Simulation summary

Within hybrid DFT (HSE06), Tl2PbVO4 (P21/m) (temperature: 300) is found to have a four-phonon scattering fraction for heat-carrying phonons at room temperature (BTE, HSE06) of 14.8 % and a phonon mean free path at 50% cumulative lattice thermal conductivity at room temperature (BTE, HSE06) of 9.6 nm.